Task: estimate the r2SCAN result for In2AlPAs2 (Pm).
Answer: unit cell volume 307.2 Å³ and number of atoms in the cell 12

Task: estimate the AM05 result for BaSrCa₄P₄ (C2/m, No. 12).
Answer: unit-cell volume 586.1 Å³ and number of formula units Z 2

Task: estimate the PET-OMAD-S (machine-learned potential) result for In₂PN (P4̄m2, No. 115).
Answer: unit-cell volume (Z = 1) 80.13 Å³

Task: estimate the MACE-MPA-0 (machine-learned potential) result for Ca₁₂SnSi₃O₄ (Im3̄m, No. 229).
Answer: unit cell volume 882.2 Å³ and number of formula units Z 2

Q: What does PBEsol give for ordered Zr₀.₅Ti₀.₅Mn₂ (F4̄3m, No. 216)?
A: The conventional cell volume is 313.5 Å³ and the number of atoms in the cell is 24.

Task: estimate the rev-vdW-DF2 result for 2H-SnS₂.
Answer: volume of the unit cell 69.25 Å³ and number of formula units Z 1

Task: estimate the r2SCAN result for TiTa₂C₃ (P3̄m1, No. 164).
Answer: cell volume V (6 atoms) 64.86 Å³ and volume per atom 10.81 Å³

Q: What does r2SCAN+rVV10 give for BiAl₂Te₄ (P4̄n2, No. 118)?
A: The unit cell volume is 986.2 Å³ and the number of atoms in the cell is 28.

Task: estimate the r2SCAN+rVV10+SOC result for Cu₂TlAlSeS₃ (P1, No. 1).
Answer: unit-cell volume (8 atoms) 165.5 Å³

Task: estimate the Stillinger-Weber (force field) result for Hg2Cd2S2TeSe (P1).
Answer: unit cell volume 665.4 Å³ and number of formula units Z 3

Task: estimate the PET-MAD-S 1.6 (machine-learned potential) result for Pb2CGe (Cm).
Answer: volume of the conventional unit cell (16 atoms) 397.1 Å³ and volume per atom 24.82 Å³

Task: estimate the HSE06 result for Ca₇ZnGe₁₆O₄₀ (P1, No. 1).
Answer: volume of the unit cell 722.6 Å³ and number of atoms in the cell 64